Calculated properties

tetragonal Hf₃Ni in I4/mmm by PET-OMat-S (machine-learned potential) -> unit cell volume (16 atoms) 305.5 Å³